IrPTe (Pbca), holes; HSE06 + SOC; S at carrier concentration 1e+18 cm⁻³ and T = 600 K 660 μV K⁻¹; S at carrier concentration 1e+19 cm⁻³ and T = 600 K 462 μV K⁻¹; S at carrier concentration 1e+20 cm⁻³ and T = 600 K 267 μV K⁻¹; S at carrier concentration 1e+21 cm⁻³ and T = 600 K 90 μV K⁻¹
SrGeF6 (R-3); PET-MAD-S 1.6 (machine-learned potential) (remark: without LO-TO splitting); highest optical phonon frequency at Γ 628 1/cm
Ba3Nb4O13 (P4/mmm); DFT (r2SCAN); cell volume per atom 16.7 Å3/atom
Be5Si2N6 (Pmma); hybrid DFT (HSE06); magnetic moment per atom 0.00 μB per atom
AgMgVO4 (Pnma), O vacancy, site 4c at 0.38 0.25 0.71; r²SCAN with HSE06 band edges (remark: further charges may be stable); (+/0) donor level above the valence band 2.00 eV; (+/0) donor level below the conduction band 1.82 eV; (0/-) acceptor level above the valence band 3.28 eV; (0/-) acceptor level below the conduction band 0.53 eV
Sr7NiGa16Te16Se16 (P2); HSEsol; magnetic moment per atom 0.00 μB per atom
HoGaO3 (Pnma); DFT (r2SCAN); electron Fröhlich coupling constant 1.71; e⁻ polaron binding energy 125 meV; electron polaron mass 0.60 m₀; valence-band Fröhlich constant 4.32; polaronic binding energy of a hole 332 meV; mean LO phonon frequency ω_LO 72 meV
K2UGeO6 (P42/m); DFT (r2SCAN); enthalpy of formation -2.58 eV/atom